We ran r2SCAN+rVV10 on C10H6N8 [P2_1/c] and found that its energy above hull is 359 meV/atom, its cohesive energy is 5.18 eV/atom and its density is 1.65 g/cm³.
We ran r²SCAN on the 121Sb Mössbauer spectrum of La2Pd6Sb [C2/m] and found that its isomer shift against InSb (Sb) is 2.30 mm/s, its quadrupole coupling (Sb) is -1.44 mm/s, its field gradient Vzz (Sb) is 3.29 ×10²¹ V/m² and its field gradient's asymmetry (Sb) is 0.22.
When n-type carriers in SnTe2S6 [C2/m] is calculated with r2SCAN + spin-orbit coupling (remark: The undoped crystal's own electrons and holes change the coefficient by 10 μV/K or more up to 10¹⁹ per cm³ at 900 K, and the second set's often at heavier doping and lower temperature too. Those values hang on the gap, and on giving electrons and holes the same relaxation time. r2SCAN usually makes a gap too narrow. HSE06 gives these bands a gap of 1.13 eV), the Seebeck coefficient at 900 K (doping 1e+18 per cm³) is -329 μV/K, the Seebeck coefficient at 900 K (doping 1e+19 per cm³) is -402 μV/K, the Seebeck coefficient at 900 K (doping 1e+20 per cm³) is -231 μV/K and the Seebeck coefficient at 900 K (doping 1e+21 per cm³) is -100 μV/K.
When Al7In [Fm-3m] is calculated with r²SCAN, the lowest optical phonon at the zone centre (negative if imaginary) is 78.94 cm⁻¹.